At the HSEsol level, Au1 Ni1 Sr1 Zn2 (Cmcm) shows a conventional cell volume of 381.4 Å³ and a number of atoms in the cell of 20. According to N12, iron(III) tantalate (FeTaO4) (F222) has a unit-cell volume (24 atoms) of 287.7 Å³ and a volume per atom of 11.99 Å³. According to DFT-PBEsol, Ca2 La1 N2 (C2/m) has a unit cell volume of 216.2 Å³ and a number of atoms in the cell of 10. At the DFT (r2SCAN) level, Ga1 Pt5 Zn2 (Pbam) shows a conventional cell volume (16 atoms) of 233.4 Å³. At the r²SCAN+U level, Fe2 O5 Si1 Sr1 (C2/c) shows a volume of the conventional unit cell of 553.3 Å³, a number of atoms in the cell of 36 and a volume per atom of 15.37 Å³. According to DFT (r2SCAN), Hf1 Mg5 Sc4 (P4/mmm) has a volume of the conventional unit cell (Z = 1) of 227.7 Å³. At the PET-OMAD-S (machine-learned potential) level, Cu1 V5 (P4/mmm) shows a cell volume V (Z = 1) of 76.63 Å³. According to r²SCANh, Ag8 Al7 Cr1 O16 (P-3m1) has a unit-cell volume of 354.9 Å³, a number of atoms in the cell of 32 and a volume per atom of 11.09 Å³. At the MACE-MPA-0+D3(BJ) (machine-learned potential) level, LiTiSi2O6 pyroxene shows a unit cell volume of 423.9 Å³ and a number of atoms in the cell of 40. According to DFT (r2SCAN), CaAlAs (Cmcm) has a conventional cell volume of 289.9 Å³ and a number of atoms in the cell of 12. At the DFT (r2SCAN) level, In2 O3 Si1 (Pnma) shows a unit cell volume of 455.0 Å³, a number of formula units Z of 4 and a volume per atom of 18.96 Å³. At the GAM level, bismuth ferrite (BiFeO3) (R3c) (remark: not the ground state; doubtful) shows a unit cell volume (hexagonal axes, Z = 6) of 420.2 Å³. According to DFT (LDA), zinc tin nitride (ZnSnN2) (R3m) has a conventional cell volume (hexagonal axes) of 157.1 Å³ and a number of formula units Z of 3. According to DFT-PBEsol, Al2 C1 N1 Ti4 (P-3m1) has a cell volume V of 106.0 Å³ and a number of atoms in the cell of 8. At the DFT-PBEsol level, RuPdGa2 (P4/mmm) shows a unit-cell volume of 55.13 Å³ and a number of formula units Z of 1. According to PET-OMAD-S (machine-learned potential), Ag1 Cu5 Sn2 (Pmm2) has a cell volume V (Z = 1) of 116.7 Å³. According to LAK, Al1 Pd1 Ti1 (P63/mmc) has a cell volume of 94.84 Å³, a number of formula units Z of 2 and a volume per atom of 15.81 Å³. At the DFT (r2SCAN) level, Cu1 P2 Sn1 (I-42d) shows a unit cell volume of 336.8 Å³ and a number of formula units Z of 4. At the SevenNet-l3i5 (machine-learned potential) level, ZrSnO4 (Cmmm) shows a unit-cell volume of 156.2 Å³ and a number of formula units Z of 2. At the r²SCAN+rVV10 level, Mo3 Na4 O14 W1 (P1) shows a cell volume of 270.2 Å³ and a number of atoms in the cell of 22. At the PET-OMat-S (machine-learned potential) level, Ti2CS MAX phase shows a unit-cell volume of 100.0 Å³, a number of formula units Z of 2 and a volume per atom of 12.51 Å³. At the PET-OMat-S (machine-learned potential) level, Ca4 In1 Zn3 (I4/mmm) shows a cell volume (Z = 2) of 417.0 Å³ and a volume per atom of 26.06 Å³. At the DFT (r2SCAN) level, Fe2 Ti3 Zn1 (P4/mmm) shows a cell volume (Z = 1) of 81.10 Å³ and a volume per atom of 13.52 Å³. According to r²SCAN+rVV10, Ca5 Cl5 Ga1 (C2/m) has a conventional cell volume (22 atoms) of 609.8 Å³.